{"compound": "MoW2N6", "space_group": "C222, No. 21", "method": "hybrid DFT (HSE06)", "remark": "doubtful: it includes the strain energy of another functional's geometry", "formation energy referenced to the P6422 phases of WN2 and MoN2 [meV atom⁻¹]": 2.743}